First-principles data

Formula & Symmetry & Method & Result \\
\hline
C$_{13}$H$_{18}$N$_2$O & P2$_1$ & r2SCAN+rVV10 & nearest neighbours (H–N) 1.02 Å; nearest neighbours (C–H) 1.08 Å; nearest neighbours (C–O) 1.24 Å; nearest neighbours (C–N) 1.34 Å; nearest neighbours (C–C) 1.39 Å \\
cubic CsH(100)/hexagonal BaAgP(10-10) heterojunction & - & r2SCAN+rVV10 with HSE06 band edges & valence offset (film less substrate) -2.99 eV; conduction offset (film less substrate) -0.500 eV \\